Calculated properties

junction between MgSTe (Te content 93.75%) and CdMgTe (Cd content 25%), (001) orientation, at the in-plane lattice constant of CdTe by HSE06 + SOC → CBO (Cd0.25Mg0.75Te − MgS0.0625Te0.9375) -0.220 eV, VBO (MgS0.0625Te0.9375 − Cd0.25Mg0.75Te) -0.165 eV, theoretical energy gap of MgS0.0625Te0.9375 2.81 eV, theoretical energy gap of Cd0.25Mg0.75Te 2.43 eV
junction between Cd0.875Mg0.125S0.8125Se0.1875 and CdS0.25Se0.6875Te0.0625, (001) orientation, at the in-plane lattice constant of ZnTe by HSE06 + SOC → CBO (CdS0.25Se0.6875Te0.0625 − Cd0.875Mg0.125S0.8125Se0.1875) -0.210 eV, VBO (Cd0.875Mg0.125S0.8125Se0.1875 − CdS0.25Se0.6875Te0.0625) -0.390 eV, theoretical energy gap of Cd0.875Mg0.125S0.8125Se0.1875 1.991 eV, theoretical energy gap of CdS0.25Se0.6875Te0.0625 1.391 eV
junction between GaAsP (P content 56.25%) and In0.5625Al0.4375As0.6875P0.3125, (001) orientation, at the in-plane lattice constant of GaAs by HSE06 + SOC → CBO (In0.5625Al0.4375As0.6875P0.3125 − GaAs0.4375P0.5625) -0.108 eV, VBO (GaAs0.4375P0.5625 − In0.5625Al0.4375As0.6875P0.3125) 0.039 eV, theoretical energy gap of GaAs0.4375P0.5625 1.711 eV, theoretical energy gap of In0.5625Al0.4375As0.6875P0.3125 1.642 eV
junction between CdMgSe (Cd content 75%) and Zn0.375Mg0.625Se0.375Te0.625, (110) orientation, at the in-plane lattice constant of ZnTe by HSE06 + SOC → CBO (Zn0.375Mg0.625Se0.375Te0.625 − Cd0.75Mg0.25Se) 0.953 eV, VBO (Cd0.75Mg0.25Se − Zn0.375Mg0.625Se0.375Te0.625) -0.411 eV, theoretical energy gap of Cd0.75Mg0.25Se 1.836 eV, theoretical energy gap of Zn0.375Mg0.625Se0.375Te0.625 2.378 eV
junction between AlAsSb (Sb content 62.5%) and In0.125Al0.875As0.9375Sb0.0625, (001) orientation, at the in-plane lattice constant of InP by HSE06 + SOC → CBO (In0.125Al0.875As0.9375Sb0.0625 − AlAs0.375Sb0.625) -0.211 eV, VBO (AlAs0.375Sb0.625 − In0.125Al0.875As0.9375Sb0.0625) 0.425 eV, theoretical energy gap of AlAs0.375Sb0.625 1.414 eV, theoretical energy gap of In0.125Al0.875As0.9375Sb0.0625 1.627 eV
Hg0.0625Zn0.9375Se/GaAs on GaAs(110) by HSE06 + SOC (remark: this method failed a lab check: barrier for electrons) → CBO (GaAs − Hg0.0625Zn0.9375Se) 0.047 eV
junction between In0.1875Al0.625Ga0.1875P and Al0.125Ga0.875As0.25P0.75, (001) orientation, at the in-plane lattice constant of GaP by HSE06 + SOC → CBO (Al0.125Ga0.875As0.25P0.75 − In0.1875Al0.625Ga0.1875P) 0.348 eV, VBO (In0.1875Al0.625Ga0.1875P − Al0.125Ga0.875As0.25P0.75) -0.414 eV, theoretical energy gap of In0.1875Al0.625Ga0.1875P 2.070 eV, theoretical energy gap of Al0.125Ga0.875As0.25P0.75 2.004 eV
junction between Sr0.5Pb0.5Sn0.5Ti0.5O3 and KTa0.75Nb0.25O3, (001) orientation, at the in-plane lattice constant of BaTiO3 by a dielectric-dependent hybrid + SOC (remark: this method failed a lab check: barrier for electrons) → CBO (KTa0.75Nb0.25O3 − Sr0.5Pb0.5Sn0.5Ti0.5O3) -1.076 eV
junction between AlGaAs (Al content 81.25%) and InGaAs (In content 18.75%), (001) orientation, at the in-plane lattice constant of GaAs by HSE06 + SOC → CBO (In0.1875Ga0.8125As − Al0.8125Ga0.1875As) -0.388 eV, VBO (Al0.8125Ga0.1875As − In0.1875Ga0.8125As) -0.545 eV, theoretical energy gap of Al0.8125Ga0.1875As 1.967 eV, theoretical energy gap of In0.1875Ga0.8125As 1.035 eV
GaSb/In0.6875Ga0.3125As0.6875Sb0.3125 on GaSb(110) by HSE06 + SOC → CBO (In0.6875Ga0.3125As0.6875Sb0.3125 − GaSb) -0.766 eV, VBO (GaSb − In0.6875Ga0.3125As0.6875Sb0.3125) 0.313 eV, theoretical energy gap of GaSb 0.593 eV, theoretical energy gap of In0.6875Ga0.3125As0.6875Sb0.3125 0.141 eV
junction between AlGaP (Al content 62.5%) and InGaP (In content 31.25%), (001) orientation, at the in-plane lattice constant of GaP by HSE06 + SOC → CBO (In0.3125Ga0.6875P − Al0.625Ga0.375P) 0.269 eV, VBO (Al0.625Ga0.375P − In0.3125Ga0.6875P) -0.498 eV, theoretical energy gap of Al0.625Ga0.375P 2.206 eV, theoretical energy gap of In0.3125Ga0.6875P 1.977 eV
junction between InAlP (In content 56.25%) and indium arsenide, (001) orientation, at the in-plane lattice constant of InP by HSE06 + SOC → CBO (InAs − In0.5625Al0.4375P) -0.862 eV, VBO (In0.5625Al0.4375P − InAs) -0.658 eV, theoretical energy gap of In0.5625Al0.4375P 1.839 eV, theoretical energy gap of InAs 0.319 eV